DFT results

With r2SCAN, we obtain for Ca2Ni2Ir (space group C2/c, monoclinic) a Re(ε) at 633 nm of -1.8 and an absorptive part ε_2 of the complex permittivity for 633 nm light of 17.

With r2SCAN, we obtain for Sc4B3C4 (space group Cmmm, orthorhombic) a Re(ε) at 633 nm of 5.8 and an absorptive part ε_2 of the complex permittivity for 633 nm light of 8.7.

With r2SCAN, we obtain for Ag4SbSe5 (space group I4/m) a Re(ε) at 633 nm of 0.53 and an absorptive part ε_2 of the complex permittivity for 633 nm light of 6.9.

With r2SCAN, we obtain for InGa3 (space group Fm-3m) a Re(ε) at 633 nm of -56 and an absorptive part ε_2 of the complex permittivity for 633 nm light of 14.

Calculations on Ba2AgAl4Ge3 (space group P-4m2, tetragonal) with r2SCAN yield a Re(ε) at 633 nm of 3.2 and an absorptive part ε_2 of the complex permittivity for 633 nm light of 19.

With r2SCAN, we obtain for Ga2Al (space group P4/mmm, tetragonal) a Re(ε) at 633 nm of -37 and an absorptive part ε_2 of the complex permittivity for 633 nm light of 20.

With r2SCAN, we obtain for ScRhCu4 (space group F-43m, cubic) a Re(ε) at 633 nm of 3.9 and an absorptive part ε_2 of the complex permittivity for 633 nm light of 19.

Calculations on Sr3Zn9Al2 (space group Immm) with r2SCAN yield a Re(ε) at 633 nm of -11 and an absorptive part ε_2 of the complex permittivity for 633 nm light of 22.

With r2SCAN, we obtain for GdPt3 (space group Pm-3m, cubic) a Re(ε) at 633 nm of 20 and an absorptive part ε_2 of the complex permittivity for 633 nm light of 16.

Calculations on Ru5Si3 (space group P63/mcm) with r2SCAN yield a Re(ε) at 633 nm of 2.6 and an absorptive part ε_2 of the complex permittivity for 633 nm light of 23.

Calculations on Sb3Te2Se2 (space group C2/m, monoclinic) with r2SCAN+rVV10 yield a Re(ε) at 633 nm of 0.16 and an absorptive part ε_2 of the complex permittivity for 633 nm light of 34.

Calculations on Sc6ZrS8 (space group Fm-3m, cubic) with r2SCAN yield a Re(ε) at 633 nm of -3.3 and an absorptive part ε_2 of the complex permittivity for 633 nm light of 2.4.